Calculated properties

Within HSE06, Nb2MoW (space group #44) is found to have a cell volume of 131.9 Å³ and a number of formula units Z of 2.
Within r²SCAN, MgNi3N (space group #221) is found to have a cell volume (Z = 1) of 53.90 Å³.